formula; space group; theory; lightness (L*); a* coordinate in CIELAB color space; b* (CIELAB color); chroma (C*ab)
Zn2Y2Ge3; No. 63; r2SCAN meta-GGA; 76; 0.00; -2; 2
AuCu3Y2; No. 44; r2SCAN meta-GGA; 83; 2; 16; 17
TiNb4B6; Cmmm; r2SCAN meta-GGA; 76; 2; 3; 3
Y2GeSi; No. 26; r2SCAN meta-GGA; 71; -2; -2; 3
PuBaN2; No. 194; r2SCAN meta-GGA; 59; 4; 1; 4
Pb2Zr6O; No. 128; r2SCAN meta-GGA; 75; 2; 1; 2
Ga2RuHf; No. 11; r2SCAN meta-GGA; 76; -1; 2; 2
SnAl3Nb12; No. 47; r2SCAN meta-GGA; 81; 1; 3; 3